Computed values

Q: What does r2SCAN give for half-Heusler TiIrSb (F-43m)?
A: The volume is 19.3 Å³ per atom.

Task: estimate the r2SCAN result for Na6RaO4 (P42/nmc).
Answer: volume 16.9 Å³ per atom

Q: What does PBEsol give for ZrMnPt2 (Pmmm) (-1% biaxial strain in the (001) plane) (remark: not the ground state)?
A: The volume is 15.3 Å³ per atom.

Task: estimate the r²SCAN+U+rVV10 result for Ni2PdSnO5 (Pmm2).
Answer: volume 11.6 Å³ per atom